{"formula": "potassium palladium uranium selenide (K2Pd2USe4)", "sg": "C2/m, no. 12", "case": "for T = 300 K", "xc": "r2SCAN+rVV10", "remark": "metallic, and in good metals electrons carry most of the heat; the lattice part leaves out scattering by electrons, so may be too high", "κ_lat (a axis) [W m⁻¹ K⁻¹]": 1.3, "κ_L along b [W m⁻¹ K⁻¹]": 1.7, "κ_lat (c axis) [W m⁻¹ K⁻¹]": 0.85}
{"formula": "ordered Cd0.2Zn0.8O", "sg": "I-4m2, no. 119", "case": "for T = 300 K", "xc": "r2SCAN meta-GGA", "κ_lat (a axis) [W m⁻¹ K⁻¹]": 18, "κ_L along b [W m⁻¹ K⁻¹]": 18, "κ_lat (c axis) [W m⁻¹ K⁻¹]": 8.3}
{"formula": "CdSeO3", "sg": "Pnma", "case": "at 300 K", "xc": "r2SCAN meta-GGA", "κ_lat (a axis) [W m⁻¹ K⁻¹]": 3.3, "κ_L along b [W m⁻¹ K⁻¹]": 3.9, "κ_lat (c axis) [W m⁻¹ K⁻¹]": 4.3}
{"formula": "AgMnPdO4", "sg": "Imma", "case": "at 600 K", "xc": "r2SCAN+U", "κ_L [W m⁻¹ K⁻¹]": 2.5, "isotopically pure κ_ph [W m⁻¹ K⁻¹]": 2.5, "lattice contribution to the thermal conductivity with 100 nm grains [W m⁻¹ K⁻¹]": 2.2, "lattice thermal diffusivity [mm²/s]": 0.77, "volumetric specific heat at constant volume [MJ/(m³ K)]": 3.20, "heat-capacity-weighted phonon–phonon linewidth in per cent of frequency": 4.3}